compound, symmetry, system, method, remark, result
BiMg₂AsP₂, #1, -, HSE06 hybrid DFT, -, mass density 4.458 g cm⁻³; average nearest-neighbor distance 2.429 Å; unit-cell edge length a 4.598 Å; unit-cell edge length b 6.093 Å; cell parameter along the c axis 6.107 Å; mean P–neighbor distance (2 nearest neighbors) 2.334 Å
IrCuF₆, #15, -, r2SCAN meta-GGA, -, average volume per atom 12.1 A^3/atom
BiCdRb, #129, -, r2SCAN+rVV10, -, elongation of the Wulff polyhedron 1; flatness of the minimum-surface-energy crystal shape 2.103; dominant facet family's share of the equilibrium crystal shape (ECS) area 48 %; Wulff-shape surface energy Σγ_hkl A_hkl/ΣA_hkl 0.30 J/m^2; energy of formation of a 5 nm nanocrystal -0.326 eV/atom; sphericity of the equilibrium crystal shape 0.83
TaNbCo3Cu, R3m, +3% biaxial strain in the (0001) plane, HSE06 hybrid DFT, -, density of states within about 0.2 eV of the Fermi energy 0.393 states/eV per atom; strain energy 27.33 meV atom⁻¹; ⟨σ_∥⟩ (tension positive) 11.04 GPa
Zn₆ZrHf, #187, -, r2SCAN meta-GGA, -, E_f -0.28 eV/atom
Cu2Si0.5Ge0.5Se3, Cc, random alloy, r2SCAN meta-GGA, -, average Si–Se nearest-neighbor distance 2.33 Å; average Ge–Se nearest-neighbor distance 2.43 Å
BeHgS₂, #33, -, r2SCAN meta-GGA, signs depend on the cell's orientation, ionic contribution to the clamped EO tensor element r33 2.67 pm/V; ionic contribution to the clamped EO tensor element r23 -2.71 pm/V; ionic contribution to the clamped EO tensor element r42 -1.04 pm/V; ionic contribution to the clamped EO tensor element r51 -1.73 pm/V; ionic contribution to the clamped EO tensor element r13 -0.57 pm/V
CuBiO₂, #11, -, r2SCAN+rVV10, -, distance to the convex hull 63 meV atom⁻¹; E_coh 4.09 eV/atom; mass density 8.05 g cm⁻³; formation energy with SOC -0.893 eV/atom
ZrMnSe₃, #11, -, r2SCAN+rVV10, -, modulus of elasticity in shear 25.4 GPa; Young's modulus 65.0 GPa; Poisson coefficient 0.28; mass density 5.45 g cm⁻³; incompressibility K 48.4 GPa; universal elastic anisotropy index 0.90
In₂CoSc₃Y₃, #189, -, r2SCAN meta-GGA, -, mean Bader basin volume V_Bader of Y 19.3 Å^3; mean Bader basin volume V_Bader of Sc 15.5 Å^3; mean Bader basin volume V_Bader of Co 36.6 Å^3; mean Bader basin volume V_Bader of In 41.9 Å^3
CsV2Cl8, C2/m, -, r2SCAN+U+rVV10, -, minimum vanadium–chlorine bond distance d_min 2.18 Å; minimum cesium–chlorine bond distance d_min 3.49 Å
4H-carborundum, #186, pair made of Be substituting for Si and vanadium substituting for Si, HSE06 hybrid DFT, shallow levels aren't counted, highest thermodynamically stable charge state 0 e; min. stable charge state -2 e
HgCd₅S₆, #157, -, r2SCAN+D3(BJ)-ATM, -, average volume per atom 25.2 A^3/atom
Zr2Fe3Ga, P63/mmc, -, r2SCAN meta-GGA, -, "volume dependence of the magnetic moment, ∂ln m/∂ln V 1.23; incompressibility K 134 GPa"
Cr₂Na₃SbS₆, #12, -, r2SCAN shifted to the HSE06 gap, -, refractive index at 589 nm nearly normal to the ab plane 2.55; refractive index at 589 nm in a direction 8° from the a axis 2.84; n_b(589 nm) 2.86
Sc₂Gd₂O, #123, P = 8 GPa, HSE06 hybrid DFT, -, calculated bandgap 0.00 eV